DFT results

Formula  Symmetry  Theory  Result
Zn2ZrMg  P4/mmm  DFT-r2SCAN  volume of the unit cell (Z = 1) 70.80 Å³; volume per atom 17.70 Å³
NiFe2MnN  P4/mmm  DFT-r2SCAN  volume of the unit cell (5 atoms) 55.50 Å³
AlBN2  P-4m2  DFT-PBE  volume of the unit cell (Z = 1) 32.75 Å³
GaAlTi6C2  Fm-3m  DFT-PBEsol  volume of the unit cell 563.0 Å³; number of formula units Z 4; volume per atom 14.07 Å³